DFT results

Within DFT-LDA, CaScNi2Ga2 in P-3m1 is found to have a unit cell volume (Z = 1) of 100.5 Å³ and a volume per atom of 16.75 Å³.
tetragonal Ba2TiTaO6 in P4/mmm, no. 123 was studied in r2SCAN meta-GGA, where its unit cell volume (Z = 1) equals 133.3 Å³.
Within DFT (PBE), monoclinic Ca6AuMg in C2/m, no. 12 is found to have a unit cell volume (16 atoms) of 556.3 Å³.
Within r2SCAN meta-GGA, monoclinic CGe2Pb2Si3 in C2, no. 5 is found to have a unit cell volume (Z = 2) of 350.5 Å³ and a volume per atom of 21.91 Å³.
Within SevenNet-l3i5 (machine-learned potential), Ba3TaTi2O9 in P4/mmm is found to have a unit cell volume of 204.0 Å³ and a number of formula units Z of 1.
trigonal CrRu3Ga2 in P-3m1, no. 164 was studied in r2SCAN meta-GGA, where its unit cell volume (6 atoms) equals 80.76 Å³.
monoclinic RbO3 (rubidium ozonide) in P21, no. 4 was studied in r2SCAN meta-GGA, where its unit cell volume equals 140.7 Å³ and its number of formula units Z equals 2.
W8Al in Immm was studied in TM, where its unit cell volume (Z = 2) equals 283.0 Å³.
Within DFT (PBEsol), monoclinic Zn2MoO4(SeO3) in P21, no. 4 is found to have a unit cell volume (Z = 2) of 306.0 Å³ and a volume per atom of 13.91 Å³.
NdPO4 in P21/c was studied in SCAN, where its unit cell volume (Z = 4) equals 292.1 Å³ and its volume per atom equals 12.17 Å³.
Within r2SCAN+rVV10, tetragonal La5RhGa2 in I4/mcm, no. 140 is found to have a unit cell volume of 901.4 Å³ and a number of atoms in the cell of 32.
Within r2SCAN meta-GGA, Al2SnO4 in Ama2 is found to have a unit cell volume of 393.4 Å³ and a number of formula units Z of 4.